First-principles data

* trigonal barium metatantalate (#162): DFT-r2SCAN dimensionless Fröhlich hole–phonon coupling constant 3.43, polaron binding energy for holes 227 meV, m* (hole polaron) 2.5 m₀, average longitudinal optical (LO) phonon energy 63 meV
* orthorhombic Al5As2PSe3 (#25): DFT-r2SCAN dimensionless Fröhlich hole–phonon coupling constant 0.991, polaron binding energy for holes 44 meV, m* (hole polaron) 1.5 m₀, average longitudinal optical (LO) phonon energy 41 meV
* SnSb2Te4 (R-3m): r²SCAN+rVV10 and r²SCAN dimensionless Fröhlich hole–phonon coupling constant 0.189, polaron binding energy for holes 2.8 meV, m* (hole polaron) 0.092 m₀, average longitudinal optical (LO) phonon energy 15 meV